Calculated properties

* Hf8C3N4 (C2/m), (001) surface: r²SCAN (remark: on the Hf4CN3 side of (001), O next to Hf, H to C) dissociative chemisorption energy of H2O with fragments on neighbouring sites at the r²SCAN level -1.67 eV
* GaCl2I (C2/m, monoclinic), under 1.5 GPa: PET-OMat-S+D3(BJ) (machine-learned potential) softest optical mode frequency at q = 0 (negative if unstable) 29.09 cm^-1
* ZnSe2O5 (Pbcn, orthorhombic), hole transport: r2SCAN + spin-orbit coupling Seebeck coefficient at 300 K and a carrier concentration of 1e+18 cm⁻³ 564 μV/K, Seebeck coefficient at 300 K and a carrier concentration of 1e+19 cm⁻³ 367 μV/K, Seebeck coefficient at 300 K and a carrier concentration of 1e+20 cm⁻³ 181 μV/K, Seebeck coefficient at 300 K and a carrier concentration of 1e+21 cm⁻³ 50 μV/K
* Mn2CSb (P63/mmc), on the lattice of Nb2CSb: HSE density of electronic states g(E) within roughly 0.2 eV on either side of the Fermi level 0.373 states/eV per atom, spin polarization near EF 39.12 %, largest atomic spin magnetic moment 4.017 μB
* Sr2CoCmO6 (P-1, triclinic): r2SCAN+U hole effective mass along [011] 0.41 m_0, effective mass of holes in a direction inclined at 3° to [01−1] 3.2 m_0, mh* (3° from a*) 4.9 m_0
* Mg2SeBr2 (P-3m1): r2SCAN+rVV10 formation energy relative to the convex hull 2 meV atom⁻¹, E_coh 3.47 eV per atom, density 3.96 g/cm³
* Zr5Ga (P-62m): r²SCAN mean Bader effective charge QB of Zr 0.25 e, mean Bader effective charge QB of Ga -1.23 e
* Sr2ZnHfSe5 (Cmc21): r2SCAN+rVV10 shifted to the HSE06 gap static refractive index n(0) 2.62, ion-clamped dielectric constant 6.87, index of refraction at 589 nm 2.87, birefringence in the long-wavelength limit 0.137, birefringence at a wavelength of 589 nm 0.182, direct absorption onset at α = 1 μm⁻¹ 1.83 eV